DFT results

r²SCAN + SOC run on MnPd4Sb in C2/m finished: magnetic anisotropy energy = 0.029 meV per magnetic atom
r²SCAN + SOC run on tetragonal TiCoPdZn in P4mm, no. 99 finished: magnetic anisotropy energy = -0.034 meV per magnetic atom, spin magnetisation = 0.22 T
r²SCAN + SOC run on orthorhombic Mn3Co5 in Cmmm, no. 65 finished: magnetic anisotropy energy = 0.011 meV per magnetic atom, magnetic anisotropy field = 0.17 T, magnetic hardness parameter = 0.20, bound on the energy product = 291 kJ/m³, spin magnetisation = 2.28 T
r²SCAN + SOC run on tetragonal Cr5Ir in P4/mmm, no. 123 finished: magnetic anisotropy energy = -0.40 meV per magnetic atom, spin magnetisation = 0.44 T